Calculated properties

alpha-Mg2P2O7 (P21/c)
functional: PBEsol
cell volume: 481.7 Å³
number of atoms in the cell: 44

tetragonal BaCuFeO5Y (P4mm)
functional: r2SCAN+U
volume of the conventional unit cell (9 atoms): 115.8 Å³
volume per atom: 12.87 Å³

cubic ordered Mg0.25Zn0.75Po (P-43m)
functional: PBEsol
volume of the unit cell: 259.0 Å³
number of atoms in the cell: 8

monoclinic Pb6SSeTe4 (C2/m)
functional: HISS
volume of the unit cell (Z = 2): 766.8 Å³